DFT results

strontium lanthanum tungsten oxide Sr2LaWO6 (space group C2/m, no. 12) by r²SCAN+U => bulk over shear modulus 3.09, longitudinal sound speed 5.37 km/s, transverse sound speed 2.55 km/s, mean sound speed 2.87 km/s, Debye temperature 346 K, minimum lattice thermal conductivity 0.95 W/(m K)
YBi2NiO6 (space group R3) by r²SCAN+U => energy above hull 143 meV/atom, density 7.87 g/cm³, formation energy with spin-orbit coupling -1.724 eV/atom
Ta9VO25 (space group I-4), W on Ta's site, site 2a at 0 0 0 by DD-RSH-CAM (remark: further charges may be stable) => transition level above valence band (+1/0) 3.60 eV, transition level below conduction band (+1/0) 1.69 eV
Cu4Hg8Ga3TaS16 (space group I-4) by r2SCAN => largest atomic moment 0.51 μB, magnetisation 0.00 T, size of the spin polarisation at Fermi level 0.00 %, lead of parallel spins over the best other order -11 meV per magnetic atom
B19 MoIr, (101) surface, terminated by Mo over Ir by r2SCAN => tensile surface stress averaged over directions 1.8 N/m
lithium lanthanum cerium nitride LiLaCe2N4 (space group Cmcm, no. 63) by r2SCAN => bulk over shear modulus 2.22, longitudinal sound speed 5.64 km/s, transverse sound speed 2.99 km/s, mean sound speed 3.34 km/s, Debye temperature 405 K, minimum lattice thermal conductivity 1.1 W/(m K)
Ag2CuSiTe4 (space group I-4, no. 82) by r²SCAN+rVV10 => volume 28 Å³/atom
Mg-Pt-Zn compound MgPt2Zn (space group I4/mmm, no. 139) by r2SCAN => interband ε2 (3 eV) 10, interband ε2 (5 eV) 6.3
Sr3CaHf4O12 (space group Pm) by r2SCAN => largest shear thickness coupling k2 0.2 %, largest clamped film e31f 0.40 C/m², largest harvesting figure 0.61 GPa
MoIrCo (space group P21/m) by r2SCAN => formation energy -0.1 eV/atom
Ca2V2O7(O2) (space group C2/c, no. 15), (110) surface, terminated by 2 O over CaO2 by r2SCAN => surface energy 0.5 J/m2
glassy Ge27Se57S16 by r2SCAN (remark: a learned potential made the glass) => static dielectric constant 6.998
Na3As-type Na3P by r²SCAN + SOC (remark: The undoped crystal's own electrons and holes change the coefficient by 10 μV/K or more up to 10¹⁸ per cm³ at 900 K, and the second set's often at heavier doping and lower temperature too. Those values hang on the gap, and on giving electrons and holes the same relaxation time. r2SCAN usually makes a gap too narrow. HSE06 gives these bands a gap of 1.08 eV) => undoped conductivity over relaxation time (a, 600 K) 0.00071 ×10¹⁸ per Ω m s, undoped conductivity over relaxation time (a, 900 K) 0.030 ×10¹⁸ per Ω m s, undoped conductivity over relaxation time (c, 600 K) 0.00075 ×10¹⁸ per Ω m s, undoped conductivity over relaxation time (c, 900 K) 0.032 ×10¹⁸ per Ω m s
Sc-Ir-Ga compound Sc2IrGa3 (space group Fmmm, no. 69) by r2SCAN => colour CIELAB (L*) 79, colour CIELAB (a*) -1, colour CIELAB (b*) 2, colour CIELAB (C*) 2
Nb2V4C3S3 (space group C2/c) by r2SCAN => formation energy -0.9 eV/atom
BaPtAu3 (space group P63/mmc) by r2SCAN => plasma frequency 3.61 eV, rms Fermi velocity 6.20 ×10⁵ m/s, resistivity times mean free path 24.3 ×10⁻¹⁶ Ω m², lowest plasma frequency 2.90 eV, highest plasma frequency 3.92 eV, resistivity times mean free path along best axis 21.6 ×10⁻¹⁶ Ω m²
gallium selenide GaSe (space group C2/m, no. 12) by PET-MAD-S 1.6+D3(BJ) (machine-learned potential) => lowest optical phonon at the zone centre (negative if imaginary) 53.96 cm⁻¹
lanthanum gold silicide LaAu3Si2 (space group C2/m, no. 12) by r2SCAN => elastic constant (C46) 10.5 GPa
magnesium cobalt manganese fluoride MgCoMnF6 (space group P-31c, no. 163) by r²SCAN+U => field gradient Vzz (F) -6.25 ×10²¹ V/m², field gradient's asymmetry (F) 0.75
Bi6Ti3TeO18 (space group P1) by r2SCAN => gap slope with pressure 3.1 meV/GPa, calculated gap slope with log volume -0.24 eV, calculated least direct gap slope with log volume 0.79 eV, hydrostatic bulk modulus 77.7 GPa
Be2ZnCd2SSe4 (space group Cm, no. 8), ordered, space group P1, 50% unlike pairs by HSE06 => volume 22 Å³/atom
BaZn2(PO4)2 (space group P2_1/c, no. 14) by r2SCAN => formation energy -2.5 eV/atom
Ba3Rh4Zn4 (space group I-43m) by r2SCAN => plasma frequency 0.48 eV, rms Fermi velocity 2.19 ×10⁵ m/s, resistivity times mean free path 544 ×10⁻¹⁶ Ω m²
Mg-Cu-Ag compound Mg6Cu2Ag (space group Immm, no. 71) by r2SCAN => interband ε2 (0.5 eV) 149, interband ε2 (0.75 eV) 109, interband ε2 (1 eV) 70, interband ε2 (1.25 eV) 41, interband ε2 (1.5 eV) 26, interband ε2 (2 eV) 12